With GGA-PBEsol, we obtain for delta-TiH2 (space group Fm-3m) a lowest zone-center optical phonon frequency (negative if imaginary) of 1164 1/cm.
Calculations on LuAl$_{3}$C$_{3}$ (space group P6$_{3}$/mmc) with r2SCAN+D3 yield a magnetic moment of 0.00 μB per atom.
With HSE, we obtain for RbSb$_{2}$O$_{3}$Br (space group Fmm2) a calculated direct band gap of 4.53 eV.
Calculations on HfIrGe (space group P-62m) with r²SCAN yield an enthalpy of formation of -0.89 eV atom⁻¹.
With LDA, we obtain for neutral hydrogen in an interstitial position in In$_{2}$GeSiO$_{7}$ (space group Cm) (33-atom supercell, referenced to the pure elements) an E$_{f}$ of 0.42 eV.
With r2SCAN+rVV10, we obtain for CuZn$_{3}$Te$_{3}$Br (space group R3m) an enthalpy of formation of -0.46 eV atom⁻¹.
Calculations on NaSnIBr$_{2}$ (space group Cc) with HSE yield a calculated direct band gap of 2.72 eV.
With HSE, we obtain for NaBe2(BO3)F2 (space group R32) an enthalpy of formation of -2.88 eV atom⁻¹.
Calculations on LiMnCl$_{3}$ (space group R3c) with r²SCAN yield a ρ of 2.77 g/cm³, an energy above the convex hull of competing phases of 13 meV atom⁻¹ and a crystal binding energy relative to isolated atoms of 3.53 eV atom⁻¹.
With r²SCAN, we obtain for CuFeF4 (space group I4/mcm) a maximum atomic magnetic moment μ$_{max}$ of 3.71 μB, a spontaneous magnetization of 0.00 T and a Fermi-level spin polarization magnitude of 0.0 %.
Calculations on Sr$_{4}$As$_{2}$O (space group I4/mmm) with r2SCAN+rVV10 yield a mean atomic volume of 27.1 Å^3/atom.
With r²SCAN, we obtain for YAgO2 (space group P63/mmc) a CBM effective mass of 0.36 m_e.